BaxSr1−xS3 (x = 0.233) in P-421m, No. 113, random substitutional alloy by r²SCAN+rVV10 -> ΔH_mix 3.1 meV atom⁻¹, regular-solution interaction parameter 0.069 eV per shared site, volumetric mass density 3.58 g cm⁻³, relative excess volume V^E/V_Vegard 0.2 %
Mg0.125Cu0.875WO4 in P2/c, random alloy by DFT-r2SCAN (remark: The cell didn't keep the structure that is given, since it was strained by 7%, so its values are those of a distorted form) -> ΔH_mix 4.1 meV atom⁻¹, regular-solution interaction parameter 0.225 eV per shared site, volumetric mass density 7.66 g cm⁻³
BP1−xAsx (x = 0.631) in F-43m, No. 216, random substitutional alloy by DFT-r2SCAN -> ΔH_mix 10.4 meV atom⁻¹, regular-solution interaction parameter 0.090 eV per shared site, volumetric mass density 4.47 g cm⁻³, relative excess volume V^E/V_Vegard -0.1 %
(IrxRh1−x)2P (x = 0.738) in Fm-3m, No. 225, random substitutional alloy by DFT-r2SCAN -> ΔH_mix -2.1 meV atom⁻¹, regular-solution interaction parameter -0.016 eV per shared site, volumetric mass density 14.42 g cm⁻³, relative excess volume V^E/V_Vegard 0.0 %
AgInxGa1−xTe2 (x = 0.75) in I-42d, No. 122, random substitutional alloy by r²SCAN+rVV10 -> ΔH_mix 2.3 meV atom⁻¹, regular-solution interaction parameter 0.048 eV per shared site, volumetric mass density 5.94 g cm⁻³, relative excess volume V^E/V_Vegard 0.0 %
(SbxCr1−x)2S3 (x = 0.9585) in Pnma, No. 62, random substitutional alloy by r²SCAN+rVV10 -> ΔH_mix 10.3 meV atom⁻¹, regular-solution interaction parameter 0.644 eV per shared site, net spin magnetic moment per atom 0.05 μB per atom, volumetric mass density 4.55 g cm⁻³, relative excess volume V^E/V_Vegard -0.3 %
LaxY1−xVO4 (x = 0.875) in I41/amd, No. 141, random substitutional alloy by DFT-r2SCAN -> ΔH_mix 4.3 meV atom⁻¹, regular-solution interaction parameter 0.238 eV per shared site, volumetric mass density 4.58 g cm⁻³, relative excess volume V^E/V_Vegard 0.0 %
Ga1.75Sb0.25O3 in C2/m, random alloy by DFT-r2SCAN (remark: The cell didn't keep the structure that is given, since its atoms moved up to 1.1 Å from their sites, so its values are those of a distorted form) -> ΔH_mix 65.7 meV atom⁻¹, regular-solution interaction parameter 1.501 eV per shared site, volumetric mass density 5.98 g cm⁻³, relative excess volume V^E/V_Vegard 0.1 %